Compound  Space group  Method  Remark  Result
Lu2Rh3Pt  R-3m, rhombohedral  DFT (PBEsol)  -  volume of the conventional unit cell (hexagonal axes) 304.9 Å³; number of formula units Z 3
CuZn  R-3m, rhombohedral  DFT (PBE)  -  volume of the conventional unit cell (hexagonal axes, 6 atoms) 77.74 Å³
Ca3GeP  Pm-3m, cubic  DFT (PBE)  -  volume of the conventional unit cell (5 atoms) 156.5 Å³
ordered Ga0.5Al1.5O3  Cm, monoclinic  DFT (r2SCAN)  -  volume of the conventional unit cell (20 atoms) 192.0 Å³
TaNbO4  P2_1/c, monoclinic  DFT (PBE)  -  volume of the conventional unit cell 143.9 Å³; number of formula units Z 2; volume per atom 11.99 Å³
Fr2LuAgI3Br3  Fmm2, orthorhombic  DFT (PBEsol)  -  volume of the conventional unit cell 1502 Å³; number of formula units Z 4
TlYTe2  R-3m, rhombohedral  DFT (PBEsol)  -  volume of the conventional unit cell (hexagonal axes) 395.4 Å³; number of formula units Z 3
Y3Sc2GaN6  P4/mmm  PET-MAD-S 1.6 (machine-learned potential)  -  volume of the conventional unit cell (Z = 1) 155.5 Å³
Gd5In  P4/mmm, tetragonal  HISS  doubtful: it relaxed to a cell whose proportions differ from the given one's by over 8%  volume of the conventional unit cell (Z = 1) 197.9 Å³; volume per atom 32.98 Å³
LuAgSn  P6_3mc, hexagonal  DFT (r2SCAN)  -  volume of the conventional unit cell 136.7 Å³; number of formula units Z 2
ordered CaHf0.5Ti0.5N2  Pmm2, orthorhombic  r²SCAN+rVV10  -  volume of the conventional unit cell (8 atoms) 115.0 Å³; volume per atom 14.37 Å³
Na2BeSnS4  I-4  DFT (r2SCAN)  -  volume of the conventional unit cell (Z = 2) 358.9 Å³
PtInGa  P4/nmm  PET-OMat-S (machine-learned potential)  -  volume of the conventional unit cell 122.0 Å³; number of atoms in the cell 6; volume per atom 20.33 Å³
ordered Zr0.5Ti0.5NiSi  R3m, rhombohedral  hybrid DFT (HSE06)  -  volume of the conventional unit cell (hexagonal axes, 18 atoms) 270.6 Å³
GeSe2  P4_12_12, tetragonal  hybrid DFT (HSE06)  -  volume of the conventional unit cell (12 atoms) 340.5 Å³; volume per atom 28.38 Å³
MgAu3  Pm-3m, cubic  SevenNet-0 (machine-learned potential)  -  volume of the conventional unit cell 71.33 Å³; number of atoms in the cell 4; volume per atom 17.83 Å³
beta-MoB  Cmcm  MACE-MPA-0 (machine-learned potential)  -  volume of the conventional unit cell 83.15 Å³; number of atoms in the cell 8
NaGaTe2  P4/mmm  DFT (PBEsol)  -  volume of the conventional unit cell 103.0 Å³; number of atoms in the cell 4
MnAl3  Pm-3m  BLYP  -  volume of the conventional unit cell 59.81 Å³; number of formula units Z 1; volume per atom 14.95 Å³
AlGaS2Se  Cm, monoclinic  SevenNet-0+D3(BJ) (machine-learned potential)  -  volume of the conventional unit cell 218.1 Å³; number of formula units Z 2; volume per atom 21.81 Å³
Ir3Pd3Pt4H2  P-4m2  DFT (PBEsol)  -  volume of the conventional unit cell (12 atoms) 152.6 Å³
V2SiAs2S2  P-6m2  PET-MAD-S 1.6 (machine-learned potential)  -  volume of the conventional unit cell (Z = 1) 124.3 Å³
TiNiAl2  P4/mmm, tetragonal  DFT (r2SCAN)  -  volume of the conventional unit cell (Z = 1) 55.86 Å³
CsMg4PAs2  P4/mmm  OFR2  -  volume of the conventional unit cell 203.8 Å³; number of atoms in the cell 8